{"compound": "rhombohedral PtS2", "space_group": "R-3m", "system": "at 300 K", "method": "r²SCAN+rVV10", "median vg (heat carriers, lowest-κ direction) [km/s]": 0.87, "median relaxation time of heat-carrying phonons along the lowest-κ direction [ps]": 66}
{"compound": "orthorhombic Sr2AgAuCo2Si4", "space_group": "C222", "method": "rev-vdW-DF2", "density of electronic states g(E) within roughly 0.2 eV on either side of the Fermi level [states/eV per atom]": 0.667, "spin polarization near the Fermi level [%]": -26.85, "maximum spin magnetic moment on a single atom [Bohr magnetons]": 1.051}
{"compound": "tetragonal V2Tl", "space_group": "I4/mmm", "method": "MACE-MPA-0 (machine-learned potential)", "remark": "without LO-TO splitting", "top zone-centre optical mode [1/cm]": 216}
{"compound": "orthorhombic Ce2HfGeN5", "space_group": "Cmc21", "method": "r2SCAN", "mean atomic volume [Å^3/atom]": 13}